{"formula": "La2SnS5", "sg": "Pbam", "case": "Mg on La's site", "xc": "HSE06", "transition level above valence band (0/-1) [eV]": 0.01, "transition level below conduction band (0/-1) [eV]": 0.58}
{"formula": "Cd3BeTe4", "sg": "I-42m, #121", "xc": "r2SCAN+rVV10", "remark": "without LO-TO splitting", "highest zone-center phonon frequency [cm⁻¹]": 419}
{"formula": "As_Si at the abrupt SiO2/Si(110) interface", "case": "1.59 x 10^14 cm^-2", "xc": "r²SCAN", "remark": "a nearly equal site gives another shift; an idealized interface; this method failed its lab check", "segregation energy (from the interior of Si) [eV]": 0.02}
{"formula": "Rb5ErMo4O16", "sg": "P2/c, #13", "xc": "r²SCAN", "volume [Å³ per atom]": 18.2}
{"formula": "Cd4MgSTe4", "sg": "Cm, #8", "xc": "r2SCANh", "calculated band gap [eV]": 1.80}
{"formula": "La6AuSe5", "sg": "C2/m, #12", "xc": "r2SCAN+rVV10", "states at the Fermi level [per eV per atom]": 0.53}
{"formula": "NiRu3Ir12", "sg": "P4/mmm", "xc": "r²SCAN", "volume [Å³ per atom]": 13.9}
{"formula": "Ta6W5Al", "sg": "Immm", "xc": "r²SCAN", "colour CIELAB (L*)": 80, "colour CIELAB (a*)": 1, "colour CIELAB (b*)": 5, "colour CIELAB (C*)": 5}
{"formula": "calcium bromapatite (Ca5(PO4)3Br)", "xc": "r²SCAN", "highest polar longitudinal frequency [cm-1]": 1122}
{"formula": "Y9C3O2NF6", "sg": "Cm, #8", "xc": "r²SCAN", "density [g/cm³]": 5.34, "cohesive energy [eV/atom]": 6.26, "states at Fermi level [per eV per atom]": 0.18}
{"formula": "LiMgNiZn3", "sg": "R3m", "xc": "HSE06", "density [g/cm³]": 5.24, "energy above competing phases [meV/atom]": 29}
{"formula": "Cs2Po", "sg": "Fm-3m", "xc": "HSE06", "calculated band gap [eV]": 2.17}
{"formula": "Lu2SnO4", "sg": "R-3", "xc": "r2SCAN+rVV10", "density [g/cm³]": 7.98, "energy above competing phases [meV/atom]": 74, "cohesive energy [eV/atom]": 6.59}
{"formula": "ZnNiScO4", "sg": "C2/c", "xc": "r2SCAN+U", "formation energy [eV per atom]": -2.21}
{"formula": "C4H5N3O5", "sg": "P-1, #2", "xc": "r2SCAN+rVV10", "distance to the next valence band [eV]": 0.33}
{"formula": "Ba2CaLaS4", "sg": "P2/m", "xc": "r2SCAN+rVV10", "remark": "metallic, and in good metals electrons carry most of the heat", "bulk over shear modulus": 1.74, "longitudinal sound speed [km/s]": 4.92, "transverse sound speed [km/s]": 2.81, "mean sound speed [km/s]": 3.12, "Debye temperature [K]": 306, "minimum lattice thermal conductivity [W/(m K)]": 0.64}